DFT results

Task: estimate the r²SCAN result for SCBO (I-42m).
Answer: maximum phonon wavenumber 1424 cm-1, maximum longitudinal phonon frequency at the Gamma point 1400 cm-1, phonon band centre 480 cm-1, TD derived from the average phonon frequency 921 K, largest gap in the vibrational density of states (VDOS) 245 cm-1 and ZPE 89.3 meV per atom

Task: estimate the r2SCAN+rVV10 result for the Pd-Sn-Bi compound PdSn6Bi2 (P-62m).
Answer: total DOS at the Fermi energy calculated with SOC 0.42 per eV per atom

Task: estimate the r²SCAN result for Al3Li4Ge3O12Br (P-43n).
Answer: principal component of the electric field gradient at the lithium site 0.059 ×10²¹ V/m², EFG asymmetry parameter η at the Li site 0.00, magnitude of the Li quadrupole coupling constant 0.057 MHz, highest NQR transition frequency for Li 0.028 MHz, principal component of the electric field gradient at the aluminum site 0.072 ×10²¹ V/m² and EFG asymmetry parameter η at the Al site 0.00

Q: What does HSE give for Ta2Co (I4/mcm) (-2% biaxial strain in the (001) plane)?
A: The calculated E_gap is 0.0 eV.
In the lab, unstrained Ta2Co (C16, I4/mcm) shows a band gap of 0 eV (a metal, no gap).

Task: estimate the r²SCAN result for SrCuAg (I-4m2).
Answer: bare intraband plasma frequency ħω_p 4.27 eV, minimum unscreened ħω_p over polarizations 3.82 eV, lowest plasmon energy ħω_pl 6.22 eV, Q_LSP (−ε′/ε″) at 633 nm 0.61, αs (opaque sample) 36 % and T_vis of a 10 nm film 36 %

Task: estimate the HSE result for Al3Ga2P4As (Imm2) (+2.4% biaxial strain in the (010) plane, other dimensions held).
Answer: calculated direct band gap 2.218 eV

Q: What does r2SCAN+rVV10 give for PaSBr3 (C2/m)?
A: The principal component of the electric field gradient at the protactinium site is -33.6 ×10²¹ V/m², the EFG asymmetry parameter η at the Pa site is 0.21, the principal component of the electric field gradient at the sulfur site is 1.46 ×10²¹ V/m², the EFG asymmetry parameter η at the S site is 0.43, the magnitude of the S quadrupole coupling constant is 2.44 MHz and the highest NQR transition frequency for S is 1.26 MHz.

Q: What does HSE06 + SOC give for n-type carriers in gallium aluminum phosphide GaAl3P4 (P-43m)?
A: The peak τ-scaled power factor σS²/τ at room temperature is 8.9 ×10¹⁰ W/(m K² s), the peak τ-scaled power factor σS²/τ at 600 K is 27 ×10¹⁰ W/(m K² s) and the peak τ-scaled power factor σS²/τ at 900 K is 58 ×10¹⁰ W/(m K² s).

Task: estimate the r²SCAN result for the lanthanum niobium silicide La2Nb3Si4 (P21/c).
Answer: single-crystal elastic constant C11 217 GPa, single-crystal elastic constant C12 75.8 GPa, single-crystal elastic constant C13 66.1 GPa, single-crystal elastic constant C22 218 GPa, single-crystal elastic constant C23 73.4 GPa and single-crystal elastic constant C33 252 GPa

Task: estimate the GGA-PBEsol result for CdHgZn2Se4 (P3m1) (+6.75% shear strain between [11-20] and [1-100]) (remark: without LO-TO splitting).
Answer: top zone-centre optical mode 224 cm-1

Task: estimate the r²SCAN result for Zr2SbAs (P63/mmc).
Answer: magnitude of the Sb quadrupole coupling constant 50.5 MHz, highest NQR transition frequency for Sb 15.1 MHz, principal component of the electric field gradient at the arsenic site 1.70 ×10²¹ V/m², EFG asymmetry parameter η at the As site 0.00, magnitude of the As quadrupole coupling constant 12.8 MHz and highest NQR transition frequency for As 6.39 MHz

Q: What does PET-OMat-S (machine-learned potential) give for Hf3Sc2Zn (P4/mmm)?
A: The lowest Γ-point phonon frequency excluding acoustic modes (imaginary reported as negative) is 58.05 cm-1.

Q: What does r²SCAN give for the Sr-Tl-Pb compound Sr4Tl3Pb (I4/mmm)?
A: The PDOS(EF) of strontium 4d orbitals per eV per atom of Sr is 0.31, the PDOS(EF) of thallium 6s orbitals per eV per atom of Tl is 0.043, the PDOS(EF) of thallium 6p orbitals per eV per atom of Tl is 0.54, the PDOS(EF) of lead 6s orbitals per eV per atom of Pb is 0.041 and the PDOS(EF) of lead 6p orbitals per eV per atom of Pb is 0.43.

Task: estimate the r²SCAN result for the barium silver gold oxide Ba4AgAuO (Cmcm).
Answer: principal component of the electric field gradient at the silver site -4.41 ×10²¹ V/m², EFG asymmetry parameter η at the Ag site 0.53, principal component of the electric field gradient at the oxygen site 2.43 ×10²¹ V/m², EFG asymmetry parameter η at the O site 0.08, magnitude of the O quadrupole coupling constant 1.50 MHz and highest NQR transition frequency for O 0.450 MHz

Q: What does GGA-PBEsol give for SrNbSbO6 (Cm) (on the lattice of BaNbSbO6)?
A: The lowest Γ-point phonon frequency excluding acoustic modes (imaginary reported as negative) is 95.03 cm-1, the average electronic part of the relative permittivity is 3.887 and the direction-averaged n(0) is 1.971.

Q: What does r2SCAN+U+rVV10 give for WCl4 (P-1)?
A: The average phonon frequency of the W atoms is 129 cm-1 and the average phonon frequency of the Cl atoms is 202 cm-1.

Q: What does PBEsol+DMFT give for NbAl (I41/amd)?
A: The max. long-lived d moment (PM state) is 0.062 Bohr magnetons, the maximum equal-time d-shell moment is 1.745 Bohr magnetons and the QP mass enhancement is 1.115.

Q: What does GGA-PBEsol give for RbCO3 (R-3c) (-3.6% biaxial strain in the (11-20) plane)?
A: The lowest Γ-point phonon frequency excluding acoustic modes (imaginary reported as negative) is 21.61 cm-1.

Task: estimate the r²SCAN result for the lanthanum platinum tin silicide La2Pt3SnSi4 (P-4m2).
Answer: principal component of the electric field gradient at the lanthanum site -4.68 ×10²¹ V/m², EFG asymmetry parameter η at the La site 0.98, magnitude of the La quadrupole coupling constant 23.3 MHz, highest NQR transition frequency for La 4.48 MHz, principal component of the electric field gradient at the tin site -18.9 ×10²¹ V/m² and EFG asymmetry parameter η at the Sn site 0.00

Task: estimate the HSE result for the lithium ruthenium cadmium hydride Li2RuCdH6 (Cm).
Answer: calculated minimum direct energy gap 4.29 eV and bandgap calculated with spin–orbit coupling (SOC) 3.78 eV

Task: estimate the r2SCAN+rVV10 result for YSi2 (10-11) (P6/mmm)/IrGe (101) (Pnma).
Answer: work of interfacial separation 2.53 J/m^2, minimum interfacial distance 2.33 Å and Φ(YSi2) − Φ(IrGe) -0.88 eV

Task: estimate the r²SCAN result for the (100) face of V-Mn-Ga compound VMnGa (I4mm) (11.8 Å film) (remark: doubtful).
Answer: E_surf 0.5 J/m^2

Q: What does r²SCAN give for the Sr-Pd-Au-Ga compound Sr2PdAuGa4 (Amm2)?
A: The bulk modulus B0 is 55 GPa.

Task: estimate the r²SCAN result for MgAg2Au (F-43m).
Answer: bandgap calculated with spin–orbit coupling (SOC) 0.00 eV